Computed values

Hf4MnIn3 (space group P4/mmm) by r2SCAN -> unscreened Drude plasma frequency ħω_p 4.18 eV, lowest unscreened intraband plasma energy over electric-field directions 2.57 eV, lowest plasmon energy 14.30 eV, solar absorptance αs (opaque) 45 %, fraction of daylight transmitted by a 10-nm-thick film 27 %, bandwidth of hyperbolic dispersion 0.00 eV
Ta3Sn (space group Pm-3n), (111) surface by r2SCAN -> surface energy γ 2.13 J m-2
MnGa2Te3S (space group P1), at 300 K by r2SCAN+rVV10 -> 50% quantile of the κL-weighted phonon frequency distribution for a 100 nm grain size 40 cm^-1, 90% quantile of the κL-weighted phonon frequency distribution for a 100 nm grain size 77 cm^-1
Cu2NiSe4 (space group P-1) by r2SCAN + SOC -> magnetic anisotropy energy density 0.11 MJ/m³, magnetocrystalline anisotropy (MCA) 0.090 meV per magnetic atom, magnetization due to electron spin 0.06 T
Rb2Te(111)/KAlF4(001) by r2SCAN+rVV10 with HSE06 band edges -> VBO (Rb2Te − KAlF4) 6.27 eV, CBO (Rb2Te − KAlF4) -0.909 eV
Si–Sr–Ti–O glass (26.7 at.% Si, 6.8 at.% Sr, 2.1 at.% Ti and 64.4 at.% O) by r2SCAN (remark: a learned potential made the glass) -> formation energy E_f -3.005 eV per atom
CoP glass (atomic ratio Co:P = 76:24) by r2SCAN (remark: a learned potential made the glass; this method failed its lab check) -> κL(300 K) 0.83 W/mK
Nb3 Ru1 (space group Immm, no. 71), (010) face, 9.0 Å slab by optPBE-vdW -> E_vac − EF 4.59 eV
monolayer SnS2/Pt(110) interface by r2SCAN+rVV10 (remark: the sheet didn't stay whole) -> unrelaxed work of separation W_sep 2.205 J m-2, monolayer–substrate separation 1.90 Å, WF of the contact 5.458 eV
Cu2Mg(PO4)2 (space group P1), at 600 K by r2SCAN -> phonon thermal conductivity along the a axis 3.5 W/mK, lattice contribution to the b-axis thermal conductivity 2.5 W/mK, c-axis phonon thermal conductivity kph 3.0 W/mK
Ge2 Mn2 Tm1 (space group I4/mmm, no. 139) by r2SCAN -> main component Vzz of the EFG tensor at Mn -0.26 ×10²¹ V/m², η of the EFG at Mn 0.10, magnitude of CQ(Mn) 2.04 MHz, max. NQR freq. (Mn) 0.610 MHz, main component Vzz of the EFG tensor at Ge 8.43 ×10²¹ V/m², η of the EFG at Ge 0.00
Al5 Dy3 O12 (space group Ia-3d, no. 230) by r2SCAN (remark: 4f moments left out) -> magnetic moment per atom 0.00 μB/atom
Fe9 Mo2 Sc1 (space group R-3m, no. 166) by r2SCAN -> DOS(EF) 0.63 per eV per atom
Mo5 Nb2 W5 (space group C2/m, no. 12) by r2SCAN -> DOS(EF) 0.43 per eV per atom
GdTaO4 (space group P2/c), +1% biaxial strain in the (001) plane by r2SCAN0 -> calculated Eg 6.84 eV
FeSi-type ruthenium monosilicide (space group P213, no. 198), +1% strain along the [110] axis, no transverse cell relaxation by PBEsol -> lowest Γ-point phonon frequency excluding acoustic modes (imaginary reported as negative) 162.0 cm^-1
C4H7I2NS2 (space group Cc, no. 9) by PBEsol (remark: doubtful) -> hole effective mass (harmonic mean over directions) 3.738 mₑ
O8 V2 Y1 Yb1 (space group I-4m2, no. 119) by r2SCAN shifted to the HSE06 gap -> ordinary refractive index at 589 nm 1.87, real part of the refractive index for E ∥ c at 589 nm 2.02
Dy2 S4 Sr1 (space group Pnma, no. 62), calculated at 600 K by r2SCAN -> v_median of heat carriers along the axis of largest κ 1.6 km/s, κ-weighted median phonon lifetime for transport along the most conductive direction 3.8 ps
defect chalcopyrite mercury indium selenide by r2SCAN+rVV10 shifted to the HSE06 gap -> calculated absorption onset relative to the band gap 0.04 eV, lowest photon energy with direct absorption coefficient α_dir ≥ 10 μm⁻¹ 2.73 eV, absorption coefficient at 589 nm from direct transitions 5.8 per μm, limiting efficiency of a 0.5-micrometre-thick solar cell based on the direct absorption spectrum 30.5 %
h-boron nitride, point defect Be_B, growth conditions giving the lowest defect formation energy by r2SCAN+rVV10 with HSE06 band edges (remark: further charges may be stable) -> formation energy for EF in the middle of the band gap 1.49 eV
Ag3 Ta1 Te4 (space group P-43m, no. 215) by r2SCAN + SOC -> Seebeck coefficient α at 900 K without doping 411 μV/K
Fe3AsN (space group I4/mcm) by r2SCAN -> electron occupation of the 2p subshell per nitrogen atom 4.4, occupied N 2p band center relative to the Fermi level -5.89 eV
Cu1 Fe3 (space group Fm-3m, no. 225), (110) face by r2SCAN -> surface energy γ 2.09 J m-2
Ba2NpHfO6 (space group C2/m) by r2SCAN+U -> shortest Hf–O distance 2.09 Å, shortest Np–O distance 2.24 Å, shortest Ba–O distance 2.73 Å
Mg1 Pd1 Si2 Y1 (space group F222, no. 22) by HISS -> calculated Eg 0.00 eV
Ag3 As2 Na3 (space group R-3m, no. 166) by PBEsol -> calculated smallest direct gap 0.432 eV
V2MoMn3 (space group P4/mmm) by r2SCAN -> R(450 nm) 48 %, R(550 nm) 48 %, R(633 nm) 49 %, R(650 nm) 50 %
Ga3 Sb3 Ti10 (space group P-62m, no. 189) by r2SCAN -> electron occupation of the 5s subshell per antimony atom 1.5, occupied Sb 5s band center relative to the Fermi level -10.63 eV, electron occupation of the 5p subshell per antimony atom 3.7, occupied Sb 5p band center relative to the Fermi level -3.99 eV
C4 Ni1 Sc3 (space group Immm, no. 71) by r2SCAN -> superconducting Tc for a Coulomb pseudopotential of 0.10 0.00 K, superconducting Tc for a Coulomb pseudopotential of 0.16 0.00 K
Cd1 K2 Te2 (space group Ibam, no. 72) by r2SCAN+rVV10 -> mean atomic volume 37.4 Å3/atom
La2 Mg1 O12 Sr2 Ti3 (space group P1, no. 1) by r2SCAN -> highest polar LO phonon frequency 784 cm^-1